Task: estimate the r²SCAN result for BaCl3 (P2_1/m).
Answer: net magnetic moment μ 0.25 μ_B/atom

Task: estimate the r2SCAN+rVV10 result for BiMgAsTe4 (P2_1/m).
Answer: crystal density 6.14 g/cm3, ΔE vs. competing phases 45 meV/atom and cohesive energy Ec 2.83 eV per atom

Q: What does r²SCAN give for Li2TiGeO5 (P-1)?
A: The volume is 10.4 Å³/atom.

Q: What does r2SCAN+U give for Na2Co5O10 (P1)?
A: The largest local moment is 1.05 μB and the μ0M is 0.06 T.

Q: What does GGA-PBE give for PbZnS2 (R3m)?
A: The me* is 0.52 m_e.

Q: What does GGA-PBEsol give for Cd2PbS3 (I-4m2)?
A: The formation enthalpy is -0.48 eV per atom.

Q: What does r²SCAN give for HgZn2F6 (Pmn2_1)?
A: The crystal density is 6.57 g/cm3, the ΔE vs. competing phases is 29 meV/atom and the cohesive energy Ec is 3.20 eV per atom.

Q: What does r2SCAN+U give for KNiFeF6 (R-3m)?
A: The crystal density is 3.61 g/cm3.

In the lab, ZnO (F-43m) shows a band gap of 3.27 eV (zinc blende).
Q: What does B3LYP give for ZnO (F-43m)?
A: The calculated electronic band gap is 2.45 eV.

Task: estimate the r²SCAN result for ThAu2Pb (Fm-3m).
Answer: formation enthalpy -0.59 eV per atom

Q: What does r²SCAN give for CsNaGa2H8 (R-3)?
A: The crystal density is 2.52 g/cm3, the ΔE vs. competing phases is 5 meV/atom and the cohesive energy Ec is 2.39 eV per atom.

Q: What does r2SCAN+U give for Sr2Co2O5 (Ima2)?
A: The crystal density is 5.24 g/cm3 and the ΔE vs. competing phases is 8 meV/atom.